Formula  Space group  Method  Result
Ir2CoAl3  P-3m1  AM05  volume of the unit cell 76.26 Å³; number of formula units Z 1; volume per atom 12.71 Å³
Al3MoO6  R-3  DFT-r2SCAN  volume of the unit cell (hexagonal axes, 60 atoms) 547.2 Å³